Computed values

orthorhombic La2MgO2Se2 (space group Ibam) by DFT-r2SCAN -> volume of the conventional unit cell (28 atoms) 621.9 Å³, volume per atom 22.21 Å³
rhombohedral Cs2SnHgCl6 (space group R-3) by HSEsol -> unit cell volume (hexagonal axes, 30 atoms) 930.9 Å³
Al4AsP3 (space group P-43m) by PBE+D3(BJ) -> unit cell volume 167.1 Å³, number of formula units Z 1
cubic MgYIr4 (space group F-43m) by PET-MAD-S 1.6 (machine-learned potential) -> cell volume V (Z = 4) 410.8 Å³
cubic Hf3TiRh4As4 (space group P-43m) by DFT-HSE06 -> unit-cell volume 214.1 Å³, number of formula units Z 1
tetragonal Ca2Cu6P5 (space group I4/mmm) by DFT-r2SCAN -> conventional cell volume (Z = 2) 389.0 Å³
orthorhombic CaCO3 (space group Pnma) by DFT-PBE -> volume of the unit cell 258.1 Å³, number of formula units Z 4
rhombohedral Ti3NiTe6 (space group R-3) by DFT-r2SCAN -> unit-cell volume (hexagonal axes) 727.4 Å³, number of atoms in the cell 30, volume per atom 24.25 Å³
rhombohedral In2Ga3SbAs4 (space group R3m) by PET-MAD-S 1.6 (machine-learned potential) -> cell volume V (hexagonal axes) 787.7 Å³, number of atoms in the cell 30
Ga5Sn2 (space group C2/m) by DFT-PBEsol -> unit-cell volume 287.4 Å³, number of formula units Z 2
antiperovskite Ti3InC by PET-OMAD-S (machine-learned potential) -> cell volume 74.04 Å³, number of atoms in the cell 5
ScCuS2 (space group P3m1) by RPBE -> volume of the conventional unit cell (Z = 1) 76.27 Å³, volume per atom 19.07 Å³
Sr2TiGeO6 (space group Fm-3m) by DFT-r2SCAN -> unit cell volume (40 atoms) 457.2 Å³, volume per atom 11.43 Å³
monoclinic ScGaO3 (space group C2/m) by DFT-PBEsol -> unit-cell volume (20 atoms) 219.8 Å³, volume per atom 10.99 Å³
AlN by DFT-PBE -> volume of the unit cell (Z = 2) 42.86 Å³
Ca2MgH4Bi2O10 (space group P-1) by MACE-MPA-0 (machine-learned potential) -> unit cell volume 248.9 Å³, number of formula units Z 1, volume per atom 13.10 Å³
NiS (space group P63/mmc) by DFT-PBEsol -> unit cell volume (12 atoms) 177.7 Å³
cubic Sr2TaVO6 (space group Fm-3m) by DFT-r2SCAN -> volume of the unit cell 498.8 Å³, number of formula units Z 4, volume per atom 12.47 Å³
orthorhombic SrCaAg4Ge2S8 (space group P222) by vdW-DF2 (remark: doubtful: it relaxed to a cell whose proportions differ from the given one's by over 8%) -> unit cell volume 400.6 Å³, number of atoms in the cell 16
triclinic CuCr2O7 (space group P-1) by r2SCAN+U -> unit cell volume (10 atoms) 154.4 Å³, volume per atom 15.44 Å³
tetragonal K3NaGa6 (space group I4mm) by DFT (LDA) -> cell volume 488.8 Å³, number of atoms in the cell 20
rhombohedral ZrTiCSe (space group R3m) by DFT-r2SCAN -> cell volume V (hexagonal axes) 178.9 Å³, number of formula units Z 3
monoclinic C4H10N4O2 (space group P21/c) by r2SCAN+D3(BJ)-ATM -> unit cell volume 315.5 Å³, number of atoms in the cell 40
orthorhombic LiSrSb (space group Pnma) by DFT-PBE -> volume of the conventional unit cell (12 atoms) 332.2 Å³, volume per atom 27.68 Å³
monoclinic KCuMgSe2 (space group P2/c) by r2SCAN+rVV10 -> cell volume V 252.5 Å³, number of atoms in the cell 10
bcc Sn (space group Im-3m) by PET-MAD-S 1.6 (machine-learned potential) -> volume of the unit cell (2 atoms) 53.29 Å³
orthorhombic HgBe3S2Se2 (space group Pmm2) by PET-OMAD-S (machine-learned potential) -> unit cell volume 143.2 Å³, number of atoms in the cell 8
tetragonal Y2Zn2Al (space group P4/mbm) by DFT-r2SCAN -> volume of the conventional unit cell (10 atoms) 216.4 Å³, volume per atom 21.64 Å³
tetragonal Ba3Sr3PbSnO2 (space group P-4m2) by PBE+D3 -> volume of the conventional unit cell (Z = 1) 302.8 Å³
tetragonal Ca4Mg5Rh2O4 (space group I4/mmm) by r2SCAN+rVV10 -> cell volume 467.1 Å³, number of formula units Z 2
Ag4WTe4 (space group P-1) by r2SCAN+rVV10 -> unit cell volume (Z = 8) 1735 Å³, volume per atom 24.10 Å³
tetragonal HfAu2 (space group I4/mmm) by rVV10 -> unit cell volume 115.0 Å³, number of atoms in the cell 6